Computed values

Task: estimate the r2SCAN shifted to the HSE06 gap result for Na2Rh2SnO6 [C2/m].
Answer: refractive index at 589 nm (perpendicular to the ab plane) 1.95, refractive index at 589 nm (along b) 2.26 and refractive index at 589 nm (along a) 2.27

Q: What does r2SCAN+rVV10 shifted to the HSE06 gap give for Rb3AuI2 [Immm]?
A: The refractive index at 589 nm (along a) is 1.91, the refractive index at 589 nm (along b) is 1.91 and the refractive index at 589 nm (along c) is 1.90.

Q: What does r2SCAN+rVV10 shifted to the HSE06 gap give for KSn2Br5 [No. 140]?
A: The refractive index at 589 nm (across c) is 2.42 and the refractive index at 589 nm (along c) is 2.30.

Q: What does r2SCAN shifted to the HSE06 gap give for NaBa3RuO6 [No. 167]?
A: The refractive index at 589 nm (across c) is 2.23 and the refractive index at 589 nm (along c) is 2.24.

Q: What does r2SCAN shifted to the HSE06 gap with spin–orbit coupling give for BiSiTe3 [No. 148]?
A: The refractive index at 589 nm (across c) is 3.76 and the refractive index at 589 nm (along c) is 4.60.

Q: What does r2SCAN+rVV10 shifted to the HSE06 gap give for CaBi2F12 [No. 2]?
A: The refractive index at 589 nm (at 45° from c) is 1.57, the refractive index at 589 nm (at 40° from b) is 1.59 and the refractive index at 589 nm (at 38° from a) is 1.59.

Q: What does r2SCAN shifted to the HSE06 gap give for CaTh(BO3)2 [No. 148]?
A: The refractive index at 589 nm (across c) is 1.77 and the refractive index at 589 nm (along c) is 1.71.

Measurements on YMnO3 (hexagonal, P63cm) find a refractive index of 4 (far infrared, 15 to 50 cm-1, far-infrared transmission).
Q: What does r2SCAN+U shifted to the HSE06 gap give for YMnO3 (yttrium manganite) [No. 14]?
A: The refractive index at 589 nm (along b) is 2.03, the refractive index at 589 nm (at 7° from a) is 2.09 and the refractive index at 589 nm (nearly perpendicular to the ab plane) is 2.27.

Q: What does r2SCAN shifted to the HSE06 gap give for CaAl2O(BO3)2 [No. 167]?
A: The refractive index at 589 nm (across c) is 1.56 and the refractive index at 589 nm (along c) is 1.51.

Task: estimate the r2SCAN shifted to the HSE06 gap result for olivine-type Mn2SiS4 [No. 62].
Answer: refractive index at 589 nm (along a) 2.50, refractive index at 589 nm (along b) 2.50 and refractive index at 589 nm (along c) 2.58

Task: estimate the r2SCAN+rVV10 shifted to the HSE06 gap result for CuZn(OH)3Cl [P21/m].
Answer: refractive index at 589 nm (at 35° from c) 1.72, refractive index at 589 nm (along b) 1.73 and refractive index at 589 nm (at 37° from a) 1.76

Task: estimate the r2SCAN shifted to the HSE06 gap result for CdMnGa4S8 [P-4].
Answer: refractive index at 589 nm (across c) 2.39 and refractive index at 589 nm (along c) 2.37